## monoclinic Bi<sub>2</sub>Te<sub>3</sub> (dibismuth tritelluride) (C2/m, no. 12)
r2SCAN+D3(BJ) results
unit cell volume (Z = 2): 356.4 Å³

## hexagonal SrCaNBr (P6<sub>3</sub>mc, no. 186)
r2SCAN results
unit-cell volume (Z = 2): 179.1 Å³

## trigonal K<sub>3</sub>I<sub>2</sub>Br (P-3m1, no. 164)
r2SCAN results
unit cell volume: 249.7 Å³
number of atoms in the cell: 6

## tetragonal Pt<sub>8</sub>In<sub>2</sub>Sb (P4/mmm, no. 123)
PET-OMAD-S (machine-learned potential) results
volume of the conventional unit cell: 184.3 Å³
number of atoms in the cell: 11

## Li5AgCu (Imm2)
MACE-MPA-0 (machine-learned potential) results
volume of the unit cell (Z = 2): 226.9 Å³

## tetragonal CaRh<sub>2</sub>As<sub>2</sub> (P4/nmm, no. 129)
r2SCAN results
unit cell volume: 179.0 Å³
number of formula units Z: 2

## tetragonal K<sub>3</sub>CuO<sub>2</sub> (P4<sub>1</sub>2<sub>1</sub>2, no. 92)
r2SCAN results
unit cell volume: 491.3 Å³
number of atoms in the cell: 24

## orthorhombic LaAlH<sub>2</sub> (Cmcm, no. 63)
r2SCAN results
volume of the unit cell: 233.4 Å³
number of atoms in the cell: 16

## orthorhombic MoCr<sub>2</sub>B<sub>4</sub> (Immm, no. 71)
r2SCAN results
volume of the conventional unit cell: 122.1 Å³
number of atoms in the cell: 14
volume per atom: 8.720 Å³

## rhombohedral Al<sub>2</sub>PAs (R3m, no. 160)
PBEsol results
unit cell volume (hexagonal axes): 265.2 Å³
number of formula units Z: 3

## cubic Cu<sub>3</sub>SbS<sub>4</sub> (P-43m, no. 215)
optB88-vdW results
unit cell volume (8 atoms): 164.1 Å³
volume per atom: 20.52 Å³

## orthorhombic CaMgInZn<sub>2</sub> (F222, no. 22)
rMS-RPBEl results
volume of the unit cell: 454.1 Å³
number of formula units Z: 4

## orthorhombic W<sub>2</sub>O<sub>3</sub>(PO<sub>4</sub>)<sub>2</sub> (Pnma, no. 62)
r2SCAN results
cell volume V (60 atoms): 794.4 Å³

## tetragonal RuRh<sub>3</sub>Ga<sub>4</sub> (P4/mmm, no. 123)
AM05 results
cell volume (8 atoms): 106.7 Å³

## low cristobalite (silicon(IV) oxide)
rigid-ion Morse (force field) results
cell volume V (Z = 4): 159.4 Å³
volume per atom: 13.28 Å³

## cubic Mg<sub>24</sub>Zn<sub>7</sub>MnTe<sub>32</sub> (P-43m, no. 215)
r2SCAN+rVV10 results
unit cell volume (64 atoms): 2057 Å³
volume per atom: 32.14 Å³

## tetragonal WAl<sub>2</sub>Cu (P4/mmm, no. 123)
LAK results
unit-cell volume (4 atoms): 57.69 Å³

## rhombohedral Nb (columbium) (R-3m, no. 166)
PBEsol results
volume of the unit cell (hexagonal axes): 161.8 Å³
number of atoms in the cell: 9

## MgHgZn2TeSe3 (Cm)
r2SCAN results
cell volume V: 426.3 Å³
number of atoms in the cell: 16
volume per atom: 26.65 Å³

## orthorhombic BaSrSiO<sub>4</sub> (Pnma, no. 62)
r2SCAN results
unit cell volume (28 atoms): 413.6 Å³

## rock-salt zinc monosulfide
r2SCAN results
volume of the unit cell: 129.8 Å³
number of atoms in the cell: 8

## orthorhombic Tm<sub>3</sub>Fe<sub>2</sub>Ge<sub>3</sub> (Cmcm, no. 63)
r2SCAN results
volume of the conventional unit cell: 602.9 Å³
number of atoms in the cell: 32
volume per atom: 18.84 Å³

## monoclinic CsRbHg<sub>2</sub>Cl<sub>6</sub> (C2/c, no. 15)
r2SCAN+rVV10 results
unit cell volume: 1518 Å³
number of formula units Z: 4

## orthorhombic lanthanum scandium oxide (Pnma, no. 62)
PBEsol results
unit cell volume (20 atoms): 261.3 Å³

## cubic NiGe (nickel monogermanide) (P2<sub>1</sub>3, no. 198)
SCAN+rVV10 results
unit cell volume: 99.27 Å³
number of formula units Z: 4
volume per atom: 12.41 Å³

## Sr3LaV2O9 (P63/mmc)
PBE+U results
conventional cell volume: 443.4 Å³
number of atoms in the cell: 30

## orthorhombic BaSb<sub>2</sub>O<sub>6</sub> (barium metaantimonate) (Cmcm, no. 63)
r2SCAN results
unit cell volume: 967.0 Å³
number of formula units Z: 8

## monoclinic InGaSSe<sub>2</sub> (Cc, no. 9)
HSE12s results
unit cell volume (20 atoms): 534.8 Å³

## rhombohedral NaBiS<sub>2</sub> (sodium bismuth disulfide) (R3m, no. 160)
HSE06 results
cell volume V (hexagonal axes, 12 atoms): 292.8 Å³

## CsRbH2I4 (I422)
PET-MAD-S 1.6 (machine-learned potential) results
unit cell volume (16 atoms): 642.3 Å³

## tetragonal PuPd<sub>5</sub>Al<sub>2</sub> (I4/mmm, no. 139)
r2SCAN results
volume of the conventional unit cell: 257.3 Å³
number of formula units Z: 2
volume per atom: 16.08 Å³

## orthorhombic CaZnSn<sub>2</sub> (Cmcm, no. 63)
r2SCAN results
unit cell volume (16 atoms): 411.8 Å³